DFT results

| compound | symmetry | system | method | remark | result |
|---|---|---|---|---|---|
| SrAu2Sn2 | I4/mmm | - | r2SCAN meta-GGA | - | avg. Bader vol. (Sr) 20.9 Å3; avg. Bader vol. (Au) 27.7 Å3; avg. Bader vol. (Sn) 25.8 Å3 |
| GaSe2 | P1 | V_Ga, 1a (0, 0, 0) | r2SCAN+rVV10 with HSE06 band edges | further charges may be stable | number of unpaired electrons (q = 0) 1; number of unpaired electrons (q = -1) 0.00; number of unpaired electrons (q = -2) 1; number of unpaired electrons (q = -3) 0.00 |
| Sc4AgGaAl2 | R-3m | - | r2SCAN meta-GGA | - | zz component of the Ag electric-field-gradient tensor in its principal axis system 0.31 ×10²¹ V/m²; η of the EFG at Ag 0.00; zz component of the Ga electric-field-gradient tensor in its principal axis system -0.55 ×10²¹ V/m²; η of the EFG at Ga 0.00; magnitude of e²qQ/h at the Ga site 2.27 MHz; highest Ga NQR frequency 1.14 MHz |
| Zr2NiIr | Amm2 | - | r2SCAN meta-GGA | - | free-carrier plasma energy without interband screening 4.17 eV; lowest principal unscreened plasma frequency 3.53 eV; lowest bulk plasmon energy 14.44 eV; localised surface plasmon Q factor (−ε1/ε2) for 633 nm light 0.03; solar absorptance αs (opaque) 41 %; VLT (10 nm film) 22 % |
| CaFe2O4-type BaLa2O4 | - | F_O, Wyckoff position 4c at (0.07, 0.25, 0.58), growth conditions giving the defect its lowest formation energy | r2SCAN with HSE06 band edges | further charges may be stable | formation energy (EF = Eg/2) -1.19 eV |
| LaAu | Pm-3m | - | AM05 | doubtful: it includes the strain energy of another functional's geometry | formation enthalpy -0.71 eV atom⁻¹ |
| CaPd6Ge4 | P-6m2 | - | r2SCAN meta-GGA | - | DOS at EF 0.29 per eV per atom |
| CuInSeS | I212121 | - | r2SCAN meta-GGA | - | avg. Bader vol. (Cu) 14.9 Å3; avg. Bader vol. (In) 20.0 Å3; avg. Bader vol. (Se) 30.0 Å3; avg. Bader vol. (S) 26.4 Å3 |
| C5H6AgNO3 | P21/c | - | r2SCAN+rVV10 | - | intralayer electron effective mass 5.1 m₀; density of states effective mass for electrons 4.2 m₀; conduction band effective density of states Nc at room temperature 2.2e+20 cm^-3; gap to the next-higher conduction band 0.00 eV; valence-band hole effective mass 19 m₀; in-plane hole effective mass m*h,∥ 14 m₀ |
| Ba2OSe | Pmn21 | Cl_O | r2SCAN+rVV10 with HSE06 band edges | further charges may be stable | transition level ε(1+/0) measured from the VBM 2.88 eV; transition level ε(1+/0) measured down from the CBM 0.02 eV |
| PdPtZn2 | P4/mmm | - | r2SCAN meta-GGA | - | volume-specific absorption cross-section σ_abs/V of a small sphere in H₂O (400–700 nm) 23 μm²/μm³; volume-specific absorption cross-section σ_abs/V of a small sphere in H₂O (700–1350 nm) 5.5 μm²/μm³ |
| NbAs(001)/tetragonal BaTiO3(100) | - | - | r2SCAN+rVV10 | - | shortest film–substrate distance 2.11 Å |